Simulation summary

Ba₃SrN₂F₂ (Cm, No. 8), electron transport by HSE06+SOC => Seebeck coefficient S at T = 300 K and doping concentration 1e+18 cm⁻³ -523 μV K⁻¹, Seebeck coefficient S at T = 300 K and doping concentration 1e+19 cm⁻³ -328 μV K⁻¹, Seebeck coefficient S at T = 300 K and doping concentration 1e+20 cm⁻³ -153 μV K⁻¹, Seebeck coefficient S at T = 300 K and doping concentration 1e+21 cm⁻³ -38 μV K⁻¹
SrCuTaS₄ (P2₁/m, No. 11), electron transport by HSE06+SOC => Seebeck coefficient S at T = 300 K and doping concentration 1e+18 cm⁻³ -644 μV K⁻¹, Seebeck coefficient S at T = 300 K and doping concentration 1e+19 cm⁻³ -447 μV K⁻¹, Seebeck coefficient S at T = 300 K and doping concentration 1e+20 cm⁻³ -258 μV K⁻¹, Seebeck coefficient S at T = 300 K and doping concentration 1e+21 cm⁻³ -106 μV K⁻¹